formula	space group	system	functional	remark	result	measured
Cu1 Ga2 Mg1 Rh4	P4/mmm, tetragonal	-	DFT (r2SCAN)	-	volume per atom 13 Å³/atom	-
B2 Lu1 O6 Sc1	R-3, rhombohedral	+0.5% uniaxial strain along [0001]	DFT (PBEsol)	-	theoretical lowest direct bandgap 4.480 eV	-
B3 O6 Y1	P1, triclinic	-	hybrid DFT (HSE06)	-	theoretical smallest direct gap 7.25 eV	-
AlAsO4	I-4	(112) surface, ending in half a plane of O over 2 O and AlAs, from the bulk band edges	DFT (r2SCAN)	-	surface ionisation energy 10.0 eV	-
CoNiCuAl3	P4mm	(110) surface, 4.1 Å film	DFT (r2SCAN)	-	DOS near EF (about ±0.2 eV) 0.462 states/eV per atom; DOS spin polarization near EF -11.50 %; largest atomic spin magnetic moment 1.274 Bohr magnetons	-
Co4 Fe1 Zn1	C2/m, monoclinic	-	DFT (PBEsol)	-	avg. NN distance at the Zn site (14 neighbors) 2.641 angstrom	-
Al11 Ga1 Mg17	Cm, monoclinic	(11-1) face, terminated by 2 Mg over 2 Al, Mg, 2 Mg, Mg and GaAl2	DFT (r2SCAN)	-	electron work function 3.8 eV	-
wurtzite AlSb	-	-	r²SCAN + SOC	The undoped crystal's own electrons and holes change the coefficient by 10 μV/K or more up to 10¹⁸ per cm³ at 900 K, and the second set's often at heavier doping and lower temperature too. Those values hang on the gap, and on giving electrons and holes the same relaxation time. r2SCAN usually makes a gap too narrow. HSE06 gives these bands a gap of 1.42 eV	Seebeck tensor component Saa at 900 K without doping -319 uV/K; c-axis Seebeck coefficient αc (undoped, T = 900 K) -168 uV/K	-
Ag1 La1 Mg1 Y1	F-43m, cubic	-	DFT (r2SCAN)	-	interband ε2 at 0.5 eV 72; interband ε2 at 0.75 eV 37; interband ε2 at 1 eV 26; interband ε2 at 1.25 eV 23; interband ε2 at 1.5 eV 18; interband ε2 at 2 eV 9.7	-
Cu4 Fe1 S4	I-42m, tetragonal	+3% uniaxial strain along [001]	DFT (LDA)	-	net spin moment 0.4 Bohr magnetons per atom	-
Cs2SnGeF2Br4	Pm	-	r²SCAN+SOC	-	formation energy -1.8 eV per atom	-
Al1 Ba3 P3	Cmce, orthorhombic	-	hybrid DFT (HSE06)	-	theoretical electronic band gap 1.3 eV	-
Se1 Zr2	Pnnm, orthorhombic	-	DFT (r2SCAN)	-	distance between the nearest zirconium and selenium atoms 2.74 angstrom	-
CaLaSe2	P4/mmm	-	PET-OMAD-S (machine-learned potential)	-	formation energy -1.9 eV per atom	-
post-perovskite CaSnO3	-	-	DFT (PBEsol)	without LO-TO splitting	highest Γ-point phonon frequency 668 cm^-1	-
Cl8 Cs3 Mg2 Rb1	P-3m1, trigonal	-	r²SCAN+rVV10	-	volume per atom 35 Å³/atom	-
GaTa2F11	Ibam	-	hybrid DFT (HSE06)	-	theoretical smallest direct gap 4.53 eV; theoretical band gap in the presence of spin-orbit coupling 4.39 eV; theoretical Eg^dir (with SOC) 4.41 eV	-
Au1 Pd3 Zn4	P4/mmm, tetragonal	-	r²SCAN+SOC	-	theoretical electronic band gap 0.0 eV	-
MgAu4Zn3	P4/mmm	-	DFT (r2SCAN)	-	phonon-limited resistivity at 300 K along the most conductive direction (r2SCAN) 10.29 uOhm cm; r2SCAN electrical resistivity anisotropy ratio (max/min) 1.09; ρph(77 K) from Ziman's formula with r2SCAN 2.49 uOhm cm; temperature coefficient of resistivity (TCR) due to electron-phonon scattering at 300 K, calculated with r2SCAN 0.339 % per K; Drude relaxation time at 300 K (r2SCAN) 6.0 fs; r2SCAN plasma frequency 8.79 eV	-
LuNi	Pnma	-	DFT (r2SCAN)	-	interband ε2 at 3 eV 13; interband ε2 at 5 eV 4.5	-
K2TeS3	P21/c	holes	r²SCAN + SOC	The holes are so heavy that they may hop rather than move in bands, which the calculation assumes	Seebeck coefficient at 900 K and a carrier concentration of 1e+18 cm⁻³ 824 uV/K; Seebeck coefficient at 900 K and a carrier concentration of 1e+19 cm⁻³ 626 uV/K; Seebeck coefficient at 900 K and a carrier concentration of 1e+20 cm⁻³ 427 uV/K; Seebeck coefficient at 900 K and a carrier concentration of 1e+21 cm⁻³ 229 uV/K	-
In2 O6 Te1	Cmce, orthorhombic	on the lattice of Bi2TeO6	hybrid DFT (HSE06)	-	theoretical electronic band gap 0.6 eV	-
roquesite (CuInS2)	-	-	AM05	-	theoretical electronic band gap 0.1 eV	band gap 1.53 eV (chalcopyrite)
ordered Si0.1Ge0.9	I-4m2, tetragonal	-	MACE-MPA-0 (machine-learned potential)	without LO-TO splitting	highest Γ-point phonon frequency 343 cm^-1	-